Within r2SCAN+U+rVV10, monoclinic NaTlMnCl4 (P21/m) is found to have a paramagnetic Curie temperature θ_p of -6.8 K.
Within r2SCAN+U, monoclinic PbFe(SeO4)2 (C2/m) is found to have a paramagnetic Curie temperature θ_p of 0.20 K.
monoclinic Fe3TeO8 (P2) was studied in r2SCAN, where its paramagnetic Curie temperature θ_p equals -634 K and its total magnon bandwidth W_mag equals 98 meV.
monoclinic Li4FeIrO6 (C2) was studied in r2SCAN+U (remark: Some of its fitted couplings may be false, so none of these values can be relied on), where its paramagnetic Curie temperature θ_p equals -72 K.
Within r2SCAN, Sr2AgZnF8 (P-1) is found to have a paramagnetic Curie temperature θ_p of 2.8 K.
Within r2SCAN+U+rVV10, rhombohedral Pb3VBr8 (R-3m) is found to have a paramagnetic Curie temperature θ_p of -2.6 K.
Within r2SCAN+U+rVV10, monoclinic RbNaFeBr4 (P21) is found to have a paramagnetic Curie temperature θ_p of -6.4 K.
orthorhombic Sr4Y2Cu4Fe2O15 (Fmmm) was studied in r2SCAN, where its paramagnetic Curie temperature θ_p equals -465 K.